formula	space group	functional	unit cell volume [Å³]	number of formula units Z	volume per atom [Å³]
In5 P4 Sb1	I-4m2, No. 119	DFT (PBEsol)	541.3	2	27.07